Within r²SCAN, VSb$_{2}$ [I4/mcm] is found to have a plasma frequency of 2.18 eV, a rms Fermi velocity of 3.02 ×10⁵ m/s, a resistivity times mean free path of 35.2 ×10⁻¹⁶ Ω m², a lowest plasma frequency of 1.90 eV, a highest plasma frequency of 2.65 eV and a resistivity times mean free path along best axis of 28.6 ×10⁻¹⁶ Ω m².

Within r2SCAN with spin–orbit coupling, hole-type charge carriers in K$_{3}$VO$_{2}$(SO$_{4}$)$_{2}$ [P2$_{1}$] (remark: The holes are so heavy that they may hop rather than move in bands, which the calculation assumes) is found to have a Seebeck coefficient at 300 K (doping 1e+18 per cm³) of 775 μV/K, a Seebeck coefficient at 300 K (doping 1e+19 per cm³) of 576 μV/K, a Seebeck coefficient at 300 K (doping 1e+20 per cm³) of 377 μV/K and a Seebeck coefficient at 300 K (doping 1e+21 per cm³) of 172 μV/K.

Within r²SCAN, TiMnFeGe [F-43m] is found to have a permittivity at 633 nm (ε1) of 6.9 and a permittivity at 633 nm (ε2) of 28.

Y$_{12}$SnSi$_{4}$S$_{28}$ [P1] was studied in r²SCAN, where its elastic constant (C44) equals 42.4 GPa, its elastic constant (C55) equals 35.6 GPa, its elastic constant (C66) equals 41.6 GPa, its elastic constant (C14) equals 2.9 GPa, its elastic constant (C15) equals -0.2 GPa and its elastic constant (C16) equals 1.9 GPa.

Within r2SCAN+rVV10, HfSnSe$_{2}$Te$_{2}$ [P$\bar{3}$m1] is found to have a lowest optical phonon at the zone centre (negative if imaginary) of 15.97 cm⁻¹.

A molybdenum interstitial in 2H-WSe$_{2}$ was studied in r2SCAN+rVV10 with HSE06 band edges (remark: further charges may be stable), where its zero phonon line (hole capture at charge +1) equals 0.80 eV and its mean phonon energy (hole capture at charge +1) equals 21 meV.

Within r2SCAN shifted to the HSE06 gap, Sr$_{2}$MgNpS$_{5}$ [Cmc2$_{1}$] is found to have a refractive index at 589 nm (along a) of 2.43, a refractive index at 589 nm (along b) of 2.45 and a refractive index at 589 nm (along c) of 2.33.

Within SG4, Ba$_{2}$LaSbO$_{6}$ [C2/m] (remark: doubtful) is found to have a hole mass (harmonic mean over directions) of 9.121 m_e.

BaSiP$_{2}$O$_{8}$ [C2/m] was studied in PBEsol, where its mean electron mass equals 0.50 m_e.

Sr$_{3}$La$_{2}$UN$_{6}$ [C2/m] was studied in HSE06, where its theoretical least direct gap equals 2.14 eV, its theoretical band gap with spin-orbit coupling equals 1.95 eV and its theoretical least direct gap with spin-orbit coupling equals 1.98 eV.

A neutral oxygen monovacancy in CuAl$_{3}$O$_{6}$ [Pna2$_{1}$] was studied in r²SCAN, where its change of the net moment by a vacancy equals 2 μB.

Within PBEsol with spin–orbit coupling, Nb$_{5}$Sb$_{4}$ [I4/m] is found to have a superconducting temperature at other mu star (0.10) of 0.00 K and a superconducting temperature at other mu star (0.16) of 0.00 K.

Ca$_{3}$Cr$_{2}$O$_{7}$ [I4/mmm] was studied in r2SCAN+U, where its mean Bader basin volume (Ca) equals 11.6 Å³, its mean Bader basin volume (Cr) equals 6.4 Å³ and its mean Bader basin volume (O) equals 12.5 Å³.

A pair made of substitutional chlorine on the oxygen site and substitutional tantalum on the zirconium site in monoclinic ZrO$_{2}$ was studied in HSE06, where its binding energy (positive if they attract) (Cl_O(+1) + Ta_Zr(+1) → Cl_O–Ta_Zr(+2)) equals -0.24 eV, its binding energy (positive if they attract) (Cl_O(+1) + Ta_Zr(0) → Cl_O–Ta_Zr(+1)) equals 0.22 eV, its binding energy (positive if they attract) (Cl_O(0) + Ta_Zr(0) → Cl_O–Ta_Zr(0)) equals 0.54 eV and its binding energy (positive if they attract) (Cl_O(-1) + Ta_Zr(0) + e⁻ → Cl_O–Ta_Zr(-2)) equals 0.82 eV.

Within r²SCAN, Sm-211 (BaSm$_{2}$CuO$_{5}$) is found to have a bulk modulus of 126 GPa.

Ca$_{2}$BiInO$_{6}$ [R$\bar{3}$] was studied in r²SCAN, where its rms displacement at 298 K (O, c) equals 0.118 Å and its rms displacement at 298 K (O, perpendicular to c) equals 0.093 Å.

Within the RPA on formation and cohesion (on r2SCAN's orbitals), ScZr$_{3}$N [Pm$\bar{3}$m] is found to have a cohesive energy by the RPA of 6.03 eV per atom.

Within r2SCAN+rVV10, Cs$_{2}$ScTe$_{3}$ [Cmcm] is found to have a plasma frequency of 2.76 eV, a rms Fermi velocity of 11.6 ×10⁵ m/s, a resistivity times mean free path of 74.5 ×10⁻¹⁶ Ω m², a lowest plasma frequency of 0.01 eV, a highest plasma frequency of 4.77 eV and a resistivity times mean free path along best axis of 24.8 ×10⁻¹⁶ Ω m².

Cs2TeCl4I2 [I4/mmm] was studied in r2SCAN+rVV10, where its theoretical band gap equals 1.83 eV.

TlCuSc$_{2}$S$_{4}$ [Cmcm] was studied in r²SCAN, where its field gradient Vzz (Sc) equals 0.63 ×10²¹ V/m², its field gradient's asymmetry (Sc) equals 0.73, its quadrupole coupling size (Sc) equals 3.37 MHz and its highest NQR line (Sc) equals 0.682 MHz.

La$_{4}$NiTe$_{3}$ [Cmmm] was studied in r2SCAN+rVV10, where its interband ε2 (0.5 eV) equals 33, its interband ε2 (0.75 eV) equals 21, its interband ε2 (1 eV) equals 12, its interband ε2 (1.25 eV) equals 8.0, its interband ε2 (1.5 eV) equals 6.5 and its interband ε2 (2 eV) equals 7.0.

Within r²SCAN, Ba$_{2}$BiAmO$_{6}$ [C2/m] is found to have a mean Bader charge (Ba) of 1.59 e, a mean Bader charge (Bi) of 2.01 e, a mean Bader charge (Am) of 2.35 e and a mean Bader charge (O) of -1.26 e.

Within LDA, TaZrTi$_{2}$N$_{4}$ [Pmm2] is found to have a density of states within about 0.2 eV of the Fermi level of 0.442 states/eV per atom.

Within r²SCAN, CaMg$_{2}$P$_{2}$ [P$\bar{3}$m1] (-3.6% uniaxial strain along [0001]) is found to have a theoretical band gap of 1.51 eV.

EuSbO$_{2}$Br [Cmcm] was studied in r²SCAN, where its sizes of spin moments (with spin-orbit coupling, Eu) equals 6.73 μB and its net spin moment (with spin-orbit coupling) equals 6.98 μB per formula unit.

NaCd$_{2}$InO$_{4}$ [I$\bar{4}$2m] was studied in r²SCAN, where its energy above hull equals 135 meV/atom, its cohesive energy equals 3.56 eV/atom and its density equals 5.53 g/cm³.

A neutral calcium monovacancy (14-fold site) in Ca$_{5}$Ga$_{2}$Al [Fmmm] (32-atom cell) was studied in HSE06, where its density of states within about 0.4 eV of the Fermi level equals 0.535 states/eV per atom.

Ga$_{2}$Al$_{2}$N$_{3}$As [Pmm2] was studied in PBEsol, where its lowest optical phonon at the zone centre (negative if imaginary) equals 87.93 cm⁻¹.

Within r2SCAN+rVV10, the 189Os Mössbauer spectrum of C8H12Cl3N5Os [C2/c] is found to have an isomer shift against a source of ¹⁸⁹Ir (Os) of -0.78 mm/s.

Hole-type charge carriers in La$_{2}$Cu$_{2}$O$_{2}$SeS [P4mm] was studied in r2SCAN with spin–orbit coupling, where its Seebeck coefficient at 600 K (doping 1e+18 per cm³) equals 678 μV/K, its Seebeck coefficient at 600 K (doping 1e+19 per cm³) equals 480 μV/K, its Seebeck coefficient at 600 K (doping 1e+20 per cm³) equals 287 μV/K and its Seebeck coefficient at 600 K (doping 1e+21 per cm³) equals 113 μV/K.

Within r²SCAN, TaW$_{3}$ [Cmcm] is found to have a permittivity at 633 nm (ε1) of -4.5 and a permittivity at 633 nm (ε2) of 22.

Interstitial Al in InAl3P4 [P-43m] was studied in HSE06 (remark: further charges may be stable), where its zero phonon line (hole capture at charge +2) equals 1.24 eV, its relaxation energy (hole capture at charge +2) equals 0.12 eV, its emission peak if radiative (hole capture at charge +2) equals 1.12 eV and its emission width at 300 K (hole capture at charge +2) equals 0.19 eV.